Simulation summary

crystal & space group & functional & remark & result \\
\hline
orthorhombic Ca₆Ir₂In & Immm, #71 & r2SCAN & - & atomic volume 28.2 A^3/atom \\
orthorhombic MnFeIrGe & Pmn2₁, #31 & r2SCAN & - & highest spin moment in any atom-centred sphere 3.47 μB; ΔE (lowest non-altermagnetic order minus lowest altermagnetic order) -35 meV per magnetic atom \\
monoclinic Tc₄Os₃Al & P2/m, #10 & r2SCAN & - & formation energy per atom -0.17 eV atom⁻¹ \\
tetragonal Ag₂ZnF₄ & I4̄, #82 & r2SCAN & without LO-TO splitting & highest phonon wavenumber at q = 0 (without LO–TO splitting) 488 cm⁻¹ \\